Simulation summary

With r2SCAN+rVV10, we obtain for K2SrSnTe4 in I-42m an EFG Vzz (K) of -1.34 ×10²¹ V/m², a K-site field-gradient asymmetry parameter of 0.01, an absolute value of eQV_zz/h at the potassium nucleus of 1.96 MHz, a highest-frequency K NQR line of 0.980 MHz, an EFG Vzz (Sr) of -4.75 ×10²¹ V/m² and a Sr-site field-gradient asymmetry parameter of 0.00. With r2SCAN+rVV10, we obtain for monoclinic USnS₄ in C2/m an EFG Vzz (Sn) of -1.62 ×10²¹ V/m² and a Sn-site field-gradient asymmetry parameter of 0.95. Calculations on orthorhombic KPtPaS₃ in Cmcm with r²SCAN yield an EFG Vzz (K) of -0.76 ×10²¹ V/m², a K-site field-gradient asymmetry parameter of 0.52, an absolute value of eQV_zz/h at the potassium nucleus of 1.11 MHz and a highest-frequency K NQR line of 0.582 MHz. With r²SCAN, we obtain for tetragonal Tl₂CaCdF₆ in P4/mmm an EFG Vzz (Tl) of -0.108 ×10²¹ V/m², a Tl-site field-gradient asymmetry parameter of 0.00, an EFG Vzz (Ca) of 0.76 ×10²¹ V/m², a Ca-site field-gradient asymmetry parameter of 0.00, an absolute value of eQV_zz/h at the calcium nucleus of 0.746 MHz and a highest-frequency Ca NQR line of 0.160 MHz. With r²SCAN, we obtain for SrAg2Au in R3m an EFG Vzz (Sr) of -3.25 ×10²¹ V/m², a Sr-site field-gradient asymmetry parameter of 0.00, an absolute value of eQV_zz/h at the strontium nucleus of 24.0 MHz and a highest-frequency Sr NQR line of 4.00 MHz. With r²SCAN, we obtain for orthorhombic TaW₃ in Immm an EFG Vzz (Ta) of -1.63 ×10²¹ V/m², a Ta-site field-gradient asymmetry parameter of 0.07, an absolute value of eQV_zz/h at the tantalum nucleus of 125 MHz and a highest-frequency Ta NQR line of 26.8 MHz. With r²SCAN, we obtain for tetragonal Hf₂VPtN in P4/mmm an EFG Vzz (Hf) of -25.1 ×10²¹ V/m², a Hf-site field-gradient asymmetry parameter of 0.00, an absolute value of eQV_zz/h at the hafnium nucleus of 2045 MHz, a highest-frequency Hf NQR line of 438 MHz, an EFG Vzz (V) of -9.67 ×10²¹ V/m² and a V-site field-gradient asymmetry parameter of 0.00. With r²SCAN, we obtain for tetragonal Nd₂Ni₂Cd in P4/mbm an EFG Vzz (Ni) of 4.57 ×10²¹ V/m², a Ni-site field-gradient asymmetry parameter of 0.05, an absolute value of eQV_zz/h at the nickel nucleus of 17.9 MHz, a highest-frequency Ni NQR line of 8.95 MHz, an EFG Vzz (Cd) of 5.48 ×10²¹ V/m² and a Cd-site field-gradient asymmetry parameter of 0.00. With r²SCAN, we obtain for tetragonal Ti₂Co₂PdAl₅ in P4/mbm an EFG Vzz (Ti) of -6.73 ×10²¹ V/m², a Ti-site field-gradient asymmetry parameter of 0.20, an absolute value of eQV_zz/h at the titanium nucleus of 40.2 MHz, a highest-frequency Ti NQR line of 8.57 MHz, an EFG Vzz (Co) of 4.30 ×10²¹ V/m² and a Co-site field-gradient asymmetry parameter of 0.65. With r2SCAN+rVV10, we obtain for KAgAl2Br8 in P-3 an EFG Vzz (Al) of -0.071 ×10²¹ V/m², an Al-site field-gradient asymmetry parameter of 0.00, an absolute value of eQV_zz/h at the aluminum nucleus of 0.253 MHz and a highest-frequency Al NQR line of 0.076 MHz. Calculations on tetragonal LaMnSbO in P4/nmm with r²SCAN yield an EFG Vzz (O) of 0.101 ×10²¹ V/m², an O-site field-gradient asymmetry parameter of 0.00, an absolute value of eQV_zz/h at the oxygen nucleus of 0.062 MHz and a highest-frequency O NQR line of 0.019 MHz. Calculations on Tl2MnBr2Cl2 in C2/m with r2SCAN+U+rVV10 yield an EFG Vzz (Br) of -10.5 ×10²¹ V/m², a Br-site field-gradient asymmetry parameter of 0.78, an absolute value of eQV_zz/h at the bromine nucleus of 78.3 MHz, a highest-frequency Br NQR line of 42.9 MHz, an EFG Vzz (Cl) of 6.72 ×10²¹ V/m² and a Cl-site field-gradient asymmetry parameter of 0.27. Calculations on hexagonal Ni₂TiSi in P6₃/mmc with r²SCAN yield an EFG Vzz (Ni) of -0.42 ×10²¹ V/m², a Ni-site field-gradient asymmetry parameter of 0.00, an absolute value of eQV_zz/h at the nickel nucleus of 1.66 MHz, a highest-frequency Ni NQR line of 0.830 MHz, an EFG Vzz (Ti) of -3.25 ×10²¹ V/m² and a Ti-site field-gradient asymmetry parameter of 0.00. With r²SCAN, we obtain for UNiGa in P-62m an EFG Vzz (Ga) of -2.90 ×10²¹ V/m², a Ga-site field-gradient asymmetry parameter of 1, an absolute value of eQV_zz/h at the gallium nucleus of 12.0 MHz and a highest-frequency Ga NQR line of 6.93 MHz. Calculations on RbGeH3 in P21/m with r²SCAN yield an EFG Vzz (Rb) of -1.33 ×10²¹ V/m², a Rb-site field-gradient asymmetry parameter of 0.05, an absolute value of eQV_zz/h at the rubidium nucleus of 4.30 MHz, a highest-frequency Rb NQR line of 2.15 MHz, an EFG Vzz (Ge) of -14.5 ×10²¹ V/m² and a Ge-site field-gradient asymmetry parameter of 0.07. With r²SCAN, we obtain for hexagonal YNiCu in P6̄m2 an EFG Vzz (Cu) of 4.94 ×10²¹ V/m², a Cu-site field-gradient asymmetry parameter of 0.00, an absolute value of eQV_zz/h at the copper nucleus of 26.3 MHz and a highest-frequency Cu NQR line of 13.1 MHz. With r2SCAN+rVV10, we obtain for Ba6NiPd2 in C2/m an EFG Vzz (Ni) of -0.42 ×10²¹ V/m², a Ni-site field-gradient asymmetry parameter of 0.08, an absolute value of eQV_zz/h at the nickel nucleus of 1.66 MHz, a highest-frequency Ni NQR line of 0.833 MHz, an EFG Vzz (Pd) of -1.31 ×10²¹ V/m² and a Pd-site field-gradient asymmetry parameter of 0.11. Calculations on monoclinic MnGe₂F₆ in C2/c with r2SCAN+U+rVV10 yield an EFG Vzz (Mn) of 5.24 ×10²¹ V/m², a Mn-site field-gradient asymmetry parameter of 0.45, an absolute value of eQV_zz/h at the manganese nucleus of 41.8 MHz, a highest-frequency Mn NQR line of 12.1 MHz, an EFG Vzz (Ge) of -19.1 ×10²¹ V/m² and a Ge-site field-gradient asymmetry parameter of 0.16. With r²SCAN, we obtain for orthorhombic CaScGe₂ in Amm2 an EFG Vzz (Ca) of -0.65 ×10²¹ V/m², a Ca-site field-gradient asymmetry parameter of 0.35, an absolute value of eQV_zz/h at the calcium nucleus of 0.644 MHz, a highest-frequency Ca NQR line of 0.136 MHz, an EFG Vzz (Sc) of 0.85 ×10²¹ V/m² and a Sc-site field-gradient asymmetry parameter of 0.28. With r²SCAN, we obtain for orthorhombic Rh₂ZnIn₂ in Immm an EFG Vzz (In) of -8.98 ×10²¹ V/m², an In-site field-gradient asymmetry parameter of 0.46, an absolute value of eQV_zz/h at the indium nucleus of 168 MHz and a highest-frequency In NQR line of 27.4 MHz. Calculations on monoclinic Ce₄TiO₄S₄ in C2/m with r²SCAN yield an EFG Vzz (Ti) of -9.14 ×10²¹ V/m², a Ti-site field-gradient asymmetry parameter of 0.08, an absolute value of eQV_zz/h at the titanium nucleus of 54.6 MHz and a highest-frequency Ti NQR line of 11.7 MHz. Calculations on trigonal Cs₃RbMg₂Cl₈ in P3̄m1 with r2SCAN+rVV10 yield an EFG Vzz (Rb) of -4.59 ×10²¹ V/m², a Rb-site field-gradient asymmetry parameter of 0.00, an absolute value of eQV_zz/h at the rubidium nucleus of 14.8 MHz, a highest-frequency Rb NQR line of 7.42 MHz, an EFG Vzz (Mg) of -1.16 ×10²¹ V/m² and a Mg-site field-gradient asymmetry parameter of 0.00. Calculations on monoclinic MgMn₂V₄O₁₂ in C2 with r2SCAN+U yield an EFG Vzz (Mg) of -0.70 ×10²¹ V/m², a Mg-site field-gradient asymmetry parameter of 0.39, an absolute value of eQV_zz/h at the magnesium nucleus of 3.36 MHz and a highest-frequency Mg NQR line of 0.981 MHz. With r2SCAN+U, we obtain for cubic MgCr₂O₄ (magnesium chromite) in Fd3̄m an EFG Vzz (Mg) of 0.124 ×10²¹ V/m², a Mg-site field-gradient asymmetry parameter of 0.99, an absolute value of eQV_zz/h at the magnesium nucleus of 0.599 MHz, a highest-frequency Mg NQR line of 0.159 MHz, an EFG Vzz (Cr) of -0.86 ×10²¹ V/m² and a Cr-site field-gradient asymmetry parameter of 0.29. Calculations on Zr6RhGe2 in P-62m with r²SCAN yield an EFG Vzz (Rh) of 17.8 ×10²¹ V/m², a Rh-site field-gradient asymmetry parameter of 0.00, an EFG Vzz (Ge) of 5.31 ×10²¹ V/m², a Ge-site field-gradient asymmetry parameter of 0.00, an absolute value of eQV_zz/h at the germanium nucleus of 25.2 MHz and a highest-frequency Ge NQR line of 4.20 MHz. Calculations on tetragonal SrCaFeO₄ in I4mm with r2SCAN+U yield an EFG Vzz (Sr) of -3.51 ×10²¹ V/m², a Sr-site field-gradient asymmetry parameter of 0.00, an absolute value of eQV_zz/h at the strontium nucleus of 25.9 MHz, a highest-frequency Sr NQR line of 4.32 MHz, an EFG Vzz (Ca) of -1.73 ×10²¹ V/m² and a Ca-site field-gradient asymmetry parameter of 0.00. With r2SCAN+rVV10, we obtain for monoclinic CsCeS₂Cl in P2₁/m an EFG Vzz (Cs) of -7.47 ×10²¹ V/m², a Cs-site field-gradient asymmetry parameter of 0.91, an absolute value of eQV_zz/h at the cesium nucleus of 0.619 MHz, a highest-frequency Cs NQR line of 0.121 MHz, an EFG Vzz (Ce) of -9.80 ×10²¹ V/m² and a Ce-site field-gradient asymmetry parameter of 0.84. With r2SCAN+rVV10, we obtain for orthorhombic SrCaZnSbAs in Cmc2₁ an EFG Vzz (Sr) of 1.72 ×10²¹ V/m², a Sr-site field-gradient asymmetry parameter of 0.68, an absolute value of eQV_zz/h at the strontium nucleus of 12.7 MHz, a highest-frequency Sr NQR line of 2.03 MHz, an EFG Vzz (Ca) of 1.43 ×10²¹ V/m² and a Ca-site field-gradient asymmetry parameter of 0.55. With r²SCAN, we obtain for hexagonal Ti₆IrSe₂ in P6̄2m an EFG Vzz (Se) of -3.78 ×10²¹ V/m² and a Se-site field-gradient asymmetry parameter of 0.00. Calculations on Sc2RhIr in P4/mmm with r²SCAN yield an EFG Vzz (Sc) of -0.06 ×10²¹ V/m², a Sc-site field-gradient asymmetry parameter of 0.00, an absolute value of eQV_zz/h at the scandium nucleus of 0.303 MHz, a highest-frequency Sc NQR line of 0.065 MHz, an EFG Vzz (Rh) of 0.37 ×10²¹ V/m² and a Rh-site field-gradient asymmetry parameter of 0.00. Calculations on orthorhombic Sr₂RhPtIn₄ in Amm2 with r²SCAN yield an EFG Vzz (Rh) of 6.12 ×10²¹ V/m². With r²SCAN, we obtain for triclinic Na₂PbP₂O₇ in P1̄ an EFG Vzz (Pb) of -20.2 ×10²¹ V/m² and a Pb-site field-gradient asymmetry parameter of 0.09.